Simulation summary

Ca4BiTe2Br (I4/mmm) | r²SCAN+D4 | frequency of the lowest Γ-point optical mode (negative values denote imaginary frequencies) 53.20 cm^-1 | mean high-frequency relative permittivity 6.422 | orientationally averaged refractive index in the long-wavelength limit 2.534
Ta3V2 (I4/mmm) | DFT (r2SCAN) | electronic density of states near the Fermi level (within about 0.2 eV) 1.555 states/eV per atom